a film of Ir₃Ge₇(110) on SrAg₅(10-10) was studied in r2SCAN+rVV10, where its work of separation equals 2.03 J/m², its shortest distance across equals 2.55 Å and its contact potential equals 1.57 eV.

Within r2SCAN+rVV10, a film of LaCd(110) on CdAs₂O₆(10-11) (remark: this method failed a lab check: work of separation) is found to have a work of separation of 3.89 J/m².

Pnnm CuSe2(010) on I-42m Cu2ZnGeSe4(103) was studied in r2SCAN+rVV10 (remark: this method failed a lab check: work of separation), where its work of separation equals 0.486 J/m².

Within r2SCAN+rVV10, Im-3m Mo(110) on P-31m BaSb2O6(10-11) (remark: this method failed a lab check: work of separation) is found to have a work of separation of 2.64 J/m².

AgMg(110)/MoSi₂(110) (molybdenum disilicide structure) was studied in r2SCAN+rVV10, where its work of separation equals 2.15 J/m², its work of adhesion (at most twice the metal's surface energy) equals 2.15 J/m², its contact angle equals 14 degrees and its spacing equals 2.34 Å.

a film of BeO(0001)B on rhombohedral Al₂O₃(01-12), coincidence cell 2 was studied in r2SCAN+rVV10, where its work of separation equals 1.72 J/m², its shortest distance across equals 1.53 Å and its interface dipole equals -1.00 eV.

a film of NdHg(100) on Ca₂Al₂O₅(110) was studied in r2SCAN+rVV10 (remark: this method failed a lab check: work of separation), where its work of separation equals 1.79 J/m².

Cmcm SnSe(010) on Imma SiB3(100) was studied in r2SCAN+rVV10, where its work of separation equals 1.99 J/m², its shortest distance across equals 2.05 Å and its interface dipole equals -0.646 eV.

Within r2SCAN+rVV10, P63mc GaN(10-10) on Cmc21 Si2N2O(110) is found to have a work of separation of 1.64 J/m², a shortest distance across of 1.83 Å and an interface dipole of -0.949 eV.

a film of Li₂S(111) on LaVO₄(010) was studied in r2SCAN+rVV10, where its work of separation equals 0.508 J/m², its shortest distance across equals 1.84 Å and its interface dipole equals -0.582 eV.

a film of Ge(111) on YF₃(101) was studied in r2SCAN+rVV10, where its work of separation equals 0.52 J/m², its shortest distance across equals 1.91 Å and its interface dipole equals 0.67 eV.

Within r2SCAN+rVV10, Sn(100) on Mg2SiO4(100) (olivine structure) (remark: this method failed a lab check: a work of adhesion's change between two substrates) is found to have a work of separation of 0.56 J/m², a work of adhesion (at most twice the metal's surface energy) of 0.56 J/m² and a contact angle of 93 degrees.